r²SCAN predicts that Cs2Pa(BO3)2 (R-3m) has a minimum B–O interatomic distance of 1.38 angstrom, a minimum Pa–O interatomic distance of 2.28 angstrom and a minimum Cs–O interatomic distance of 3.06 angstrom.